DFT results

## 3R-tungsten(IV) sulfide (space group R3m, rhombohedral), 2D form, 2 layers
PET-MAD-S 1.6+D3(BJ) (machine-learned potential) results
cleavage energy: 0.53 J/m2